First-principles data

r2SCAN meta-GGA run on AlAsIn₃Sb₃ (Pmm2, orthorhombic) finished: unit cell volume = 254.1 Å³, number of atoms in the cell = 8, volume per atom = 31.76 Å³
DFT (PBEsol) run on PbS₂Sn (Pmmn, orthorhombic) finished: volume of the unit cell = 196.8 Å³, number of atoms in the cell = 8
DFT (PBEsol) run on barium nickel tantalate (P3̄m1, trigonal) finished: unit-cell volume = 199.2 Å³, number of formula units Z = 1, volume per atom = 13.28 Å³
r2SCAN meta-GGA run on CdHg₂S₄Zn (I4̄2m, tetragonal) finished: unit cell volume (16 atoms) = 384.6 Å³
vdW-DF2 run on hcp elemental magnesium (P6₃/mmc, hexagonal) finished: volume of the conventional unit cell = 45.58 Å³, number of atoms in the cell = 2
DFT (PBEsol) run on AsNaZn (P6₃/mmc, hexagonal) finished: unit cell volume (Z = 2) = 129.5 Å³
optB88-vdW run on CdH₄Pb (P4/mmm, tetragonal) finished: conventional cell volume = 76.31 Å³, number of atoms in the cell = 6
r2SCAN meta-GGA run on CuCl4 (P21/c) finished: conventional cell volume (20 atoms) = 499.0 Å³